First-principles data

PBEsol+DMFT gives a Ba_La center in LiLa2FeO6 (space group R-3, rhombohedral) (sublattice concentration 1/8) (remark: not the ground state) a largest long-lived d-shell local moment in the paramagnetic state of 2.788 μ_B and a maximum equal-time d-shell moment of 3.069 μ_B.